AgCrOF4 (P-1) | HSE06 hybrid DFT | calculated gap of one spin 5.52 eV